Simulation summary

| Compound | Space group | Method | Result |
|---|---|---|---|
| L12 ScRh₃ | - | r2SCAN | interband ε2 (3 eV) 14; interband ε2 (5 eV) 9.1 |
| Zr₄PtAu | P4/mcc | r2SCAN | interband ε2 (0.5 eV) 140; interband ε2 (0.75 eV) 74; interband ε2 (1 eV) 52; interband ε2 (1.25 eV) 38; interband ε2 (1.5 eV) 30; interband ε2 (2 eV) 19 |
| CaPd₅Ga₇ | Imm2 | r2SCAN | interband ε2 (0.5 eV) 89; interband ε2 (0.75 eV) 72; interband ε2 (1 eV) 56; interband ε2 (1.25 eV) 38; interband ε2 (1.5 eV) 25; interband ε2 (2 eV) 17 |
| HfCu₄Si₂ | P4₂/mnm | r2SCAN | interband ε2 (3 eV) 14; interband ε2 (5 eV) 9.8 |
| ScPt₂Zn₂Ga₂ | R-3m | r2SCAN | interband ε2 (0.5 eV) 57; interband ε2 (0.75 eV) 41; interband ε2 (1 eV) 29; interband ε2 (1.25 eV) 20; interband ε2 (1.5 eV) 15; interband ε2 (2 eV) 16 |
| La3ScMg4 | P4/mmm | r2SCAN | interband ε2 (0.5 eV) 61; interband ε2 (0.75 eV) 42; interband ε2 (1 eV) 38; interband ε2 (1.25 eV) 34; interband ε2 (1.5 eV) 27; interband ε2 (2 eV) 16 |
| Ba₂Pd₆InSn | C2/m | r2SCAN | interband ε2 (0.5 eV) 41; interband ε2 (0.75 eV) 33; interband ε2 (1 eV) 23; interband ε2 (1.25 eV) 18; interband ε2 (1.5 eV) 18; interband ε2 (2 eV) 19 |
| NiRu5Ga6 | Immm | r2SCAN | interband ε2 (3 eV) 11; interband ε2 (5 eV) 5.4 |
| HfCo₃B₂ | P6/mmm | r2SCAN | interband ε2 (3 eV) 13; interband ε2 (5 eV) 8.6 |
| Y2Ag4Zn3 | Fmmm | r2SCAN | interband ε2 (0.5 eV) 71; interband ε2 (0.75 eV) 51; interband ε2 (1 eV) 37; interband ε2 (1.25 eV) 29; interband ε2 (1.5 eV) 20; interband ε2 (2 eV) 9.8 |
| Hf₃Pt₂CuZn₃ | P-62m | r2SCAN | interband ε2 (3 eV) 13; interband ε2 (5 eV) 10 |
| MgMnGa2 | P4/mmm | r2SCAN | interband ε2 (0.5 eV) 63; interband ε2 (0.75 eV) 49; interband ε2 (1 eV) 55; interband ε2 (1.25 eV) 45; interband ε2 (1.5 eV) 38; interband ε2 (2 eV) 31 |
| MgRu₃B₄ | Cmcm | r2SCAN | interband ε2 (0.5 eV) 30; interband ε2 (0.75 eV) 19; interband ε2 (1 eV) 12; interband ε2 (1.25 eV) 9.5; interband ε2 (1.5 eV) 14; interband ε2 (2 eV) 17 |
| ScTaCo4 | F-43m | r2SCAN | interband ε2 (0.5 eV) 82; interband ε2 (0.75 eV) 58; interband ε2 (1 eV) 49; interband ε2 (1.25 eV) 45; interband ε2 (1.5 eV) 40; interband ε2 (2 eV) 31 |
| MgPd₂Zn₂ | P4/mbm | r2SCAN | interband ε2 (0.5 eV) 40; interband ε2 (0.75 eV) 34; interband ε2 (1 eV) 21; interband ε2 (1.25 eV) 13; interband ε2 (1.5 eV) 11; interband ε2 (2 eV) 13 |
| Sr₂Rh₄ZnGa₃ | P-4m2 | r2SCAN | interband ε2 (0.5 eV) 71; interband ε2 (0.75 eV) 51; interband ε2 (1 eV) 36; interband ε2 (1.25 eV) 27; interband ε2 (1.5 eV) 27; interband ε2 (2 eV) 18 |